Computed values

KCo(HCO2)3 (C2/c) by hybrid DFT (HSE06) → largest sphere-integrated Co moment magnitude 2.67 μB
NiCoGeSi (No. 31) by PET-OMat-S (machine-learned potential) → lowest optical phonon frequency at Γ (imaginary shown as negative) 125.0 cm^-1
GeSe/WSe₂ bilayer by HSE06 with r²SCAN's spin-orbit shift → calculated band gap Eg of WSe₂ 1.72 eV, calculated band gap Eg of GeSe 1.82 eV
InP/InP0.1875As0.8125 on InP0.1875As0.8125(001) by HSE06+SOC → barrier height for electrons going from InP to InP0.1875As0.8125 -0.380 eV, barrier height for holes going from InP to InP0.1875As0.8125 -0.216 eV, calculated band gap Eg of InP 1.080 eV, calculated band gap Eg of InP0.1875As0.8125 0.484 eV
Ga₂SeS₂ (No. 9) by DFT (r2SCAN) → average Ga vibrational frequency ωav 178 cm^-1, average Se vibrational frequency ωav 158 cm^-1, average S vibrational frequency ωav 253 cm^-1
OsKF₆ (No. 148) by DFT (LDA) (remark: doubtful) → hole eff. mass (directional harmonic avg.) 6.294 m0
Si3Se4 (C2/m), on the lattice of Ge3Se4 by DFT (LDA) → D(E) averaged from about 0.2 eV below to about 0.2 eV above EF 0.328 states/eV per atom
tetragonal Ni₂BaP₄ by DFT (r2SCAN) → interband ε2 averaged over 800–2500 nm 12
Ga₂Sr₃O₆ (No. 139) by DFT-PBEsol → hole eff. mass (directional harmonic avg.) 1.080 m0, G_Hill 57.38 GPa, Hill Young's modulus EH 148.9 GPa, c11 180.1 GPa, c12 136.8 GPa
In2AlP3 (Imm2) by derived from HSE06 and from an estimate of the branch point (r²SCAN+rVV10) → shifted branch point energy EBP above the conduction band edge -1.391 eV
Ga₂Sr₃N₄ (No. 52), temperature: 300 K by DFT (r2SCAN) → κL along a 2.6 W/m·K, κL along b 3.1 W/m·K, lattice part of the thermal conductivity along c 2.2 W/m·K
FeNiTe₂ (No. 115) by r²SCAN+rVV10 → electric field gradient Vzz at Ni 2.68 ×10²¹ V/m², electric field gradient asymmetry η at the nickel nucleus 0.00, Ni quadrupolar coupling constant CQ (absolute value) 10.5 MHz, highest-frequency Ni NQR line 5.24 MHz, electric field gradient Vzz at Fe -1.05 ×10²¹ V/m², electric field gradient asymmetry η at the iron nucleus 0.00